With RPBE, we obtain for ordered Cd0.5Zn0.5O (Pmc21) a unit-cell volume of 119.5 Å³ and a number of atoms in the cell of 8.